DFT results

Formula; Space group; Case; Theory; Remark; Result
NaGaSiF₆; P312, trigonal; -; r2SCAN; -; "electron density of states mass 2.4 m_e; effective density of conduction states at 300 K 9.4e+19 per cm³; distance to the next conduction band 0.71 eV; hole mass 1.9 m_e; hole density of states mass 2.9 m_e; effective density of valence states at 300 K 1.2e+20 per cm³"
CdMn(CO3)2; R-3; -; r2SCAN+U; -; elastic constant (C15) -2.8 GPa
Y2Ni2Ag; Cmmm; -; r2SCAN; -; energy of formation -0.36 eV/atom
Rb₃Sc₂CrS₆; C2/m, monoclinic; -; r2SCAN + spin-orbit coupling; -; "magnetic anisotropy constant 0.0091 MJ/m³; magnetic anisotropy energy 0.016 meV per magnetic atom; spin magnetisation 0.12 T"
BaMg₆Sn₄; P6̄m2, hexagonal; -; r2SCAN; -; "field gradient Vzz (Ba) -8.78 ×10²¹ V/m²; field gradient's asymmetry (Ba) 0.00; quadrupole coupling size (Ba) 50.1 MHz; highest NQR line (Ba) 25.0 MHz"
2H-GaAs; -; -; r2SCAN + spin-orbit coupling; The undoped crystal's own electrons and holes change the coefficient by 10 μV/K or more up to 10¹⁸ per cm³ at 900 K, and the second set's often at heavier doping and lower temperature too. Those values hang on the gap, and on giving electrons and holes the same relaxation time. r2SCAN usually makes a gap too narrow. HSE06 gives these bands a gap of 1.23 eV; "undoped Seebeck coefficient (a, 600 K) -582 μV/K; undoped Seebeck coefficient (a, 900 K) -424 μV/K; undoped Seebeck coefficient (c, 600 K) -608 μV/K; undoped Seebeck coefficient (c, 900 K) -413 μV/K"
KErO₂; R3̄m, rhombohedral; -; r2SCAN; -; "field gradient Vzz (K) -4.45 ×10²¹ V/m²; field gradient's asymmetry (K) 0.00; quadrupole coupling size (K) 6.49 MHz; highest NQR line (K) 3.25 MHz"
Ru₂Rh₃CoAl₆; I4/mmm, tetragonal; neutral cobalt-on-rhodium antisite (site 1 of 2), 24 atoms per supercell, pure elements as reference; r2SCAN; -; defect formation energy 1.41 eV
Sc₂OsPd; P4/mmm, tetragonal; -; PBEsol; -; "elastic constant C33 215.5 GPa; elastic constant C44 63.89 GPa; Poisson's ratio (Hill average) 0.306; longitudinal speed of sound in a polycrystal 4.967 km/s; transverse speed of sound in a polycrystal 2.627 km/s; elastic Debye temperature 342.5 K"
Sr₂CuZn₂P₃; P6₃/mmc, hexagonal; -; HSE06; -; "calculated least direct gap 1.07 eV; calculated band gap with spin-orbit coupling 0.80 eV"
Hf₂Rh₅Pt; Pbam, orthorhombic; -; r2SCAN; -; "nearest neighbours (Hf–Rh) 2.74 Å; nearest neighbours (Rh–Pt) 2.77 Å; nearest neighbours (Rh–Rh) 2.77 Å"
AgCuZnSiTe₄; I4̄, tetragonal; -; r2SCAN+rVV10; -; "energy above hull 28 meV/atom; cohesive energy 3.16 eV/atom; density 5.80 g/cm³; formation energy with spin-orbit coupling -0.172 eV/atom"
Cs2Na3TlO4; P21/c; -; r2SCAN; -; "electrons per atom (filled shells, O 2p) 5.2; band centre from the valence band top (filled shells, O 2p) -0.76 eV"
LaCo2Ga5; Immm; -; PBEsol; -; "density of states within about 0.4 eV of the Fermi level 0.553 states/eV per atom; shear modulus (Hill average) 48.40 GPa; Young's modulus (Hill average) 125.1 GPa; Poisson's ratio (Hill average) 0.293; longitudinal speed of sound in a polycrystal 4.647 km/s; transverse speed of sound in a polycrystal 2.516 km/s"
ordered Ti₀.₈Zr₀.₂; I4/m, tetragonal; -; LDA; -; density of states within about 0.2 eV of the Fermi level 1.563 states/eV per atom
Pm3̄n W(100) on a P1̄ Ca₂V₂O₇(101) substrate; -; -; r2SCAN+rVV10; this method failed a lab check: work of separation; work of separation 1.75 J/m²
ordered Li₂ZnGa₀.₅Al₀.₅; P4̄m2, tetragonal; spin-orbit: if heavy; r2SCAN; -; "phonon-limited resistivity at 300 K along the best direction in r2SCAN, with any correction for spin-orbit coupling 6.92 μΩ cm; ratio of the highest to the lowest resistivity by direction in r2SCAN, with any correction for spin-orbit coupling 1.11; phonon-limited resistivity at 77 K by Ziman's formula in r2SCAN, with any correction for spin-orbit coupling 0.89 μΩ cm; rise of the phonon-limited resistivity with temperature at 300 K in r2SCAN, with any correction for spin-orbit coupling 0.390 % per K; Drude lifetime of the electrons at 300 K in r2SCAN, with any correction for spin-orbit coupling 13.6 fs; plasma energy in r2SCAN, with any correction for spin-orbit coupling 7.09 eV"
CuAgZn₆; Pmm2, orthorhombic; -; r2SCAN; -; "wavelength (dip in reflectance) 700 nm; reflectance (dip in reflectance) 47 %"
Sr₂AgAu₃As₄; P4̄m2, tetragonal; -; r2SCAN; -; resistivity times mean free path along worst axis 44.7 ×10⁻¹⁶ Ω m²
Ca2CuSi2; C2/m; -; r2SCAN; -; "field gradient Vzz (Cu) 3.31 ×10²¹ V/m²; field gradient's asymmetry (Cu) 0.05; quadrupole coupling size (Cu) 17.6 MHz; highest NQR line (Cu) 8.81 MHz"
La₀.₅Y₀.₅Ga₀.₂₅Sc₀.₇₅O₃–KTa₀.₅Nb₀.₅O₃ heterointerface on a (001) YScO₃ substrate; -; -; a dielectric-dependent hybrid + spin-orbit coupling; -; "hole barrier from the first layer into the second -0.002 eV; calculated first layer's gap 6.515 eV; calculated second layer's gap 3.344 eV"
PrVO₄(100); I4₁/amd, tetragonal; -; r2SCAN; 4f levels left out; surface ionization energy 7.34 eV
LiCa₂Fe₂N₃; C2/c, monoclinic; -; r2SCAN; -; calculated least direct gap 0.86 eV
spinel Co₃S₄; -; -; r2SCAN and HSE06; -; "electronic permittivity 11.5; ionic permittivity 1.17; refractive index 3.39; birefringence 0.000; reflectance below the gap 0.296; electronic polarisability 19.6 Å³ per formula unit"